Eu3S4 (I-43d)
functional: vdW-DF3-opt2
volume of the unit cell: 610.4 Å³
number of formula units Z: 4

Ta2WVC4 (Cmmm)
functional: DFT (PBEsol)
unit cell volume: 164.6 Å³
number of atoms in the cell: 16